First-principles data

Ba3InGa (C2/m) / r2SCAN / magnetic moment: 0.16 μB/formula unit
InCu4Li (F-43m) / r2SCAN / magnetic moment: 0.00 μB/formula unit